Calculated properties

r2SCAN+rVV10 predicts that ZrSiSe(001) (P4/nmm) deposited on CsBr(110) (Pm-3m) (remark: this method failed a lab check: work of separation) has a work of separation W_sep of 0.28 J m⁻².